Simulation summary

Q: What does r2SCAN+rVV10 give for monoclinic LiBr·2H2O (space group No. 14)?
A: The volume of the unit cell (32 atoms) is 341.1 Å³.

Q: What does CHGNet 0.3.0 (machine-learned potential) give for rhombohedral LaNd3Zr4O14 (space group No. 166)?
A: The volume of the unit cell (hexagonal axes, Z = 3) is 949.9 Å³.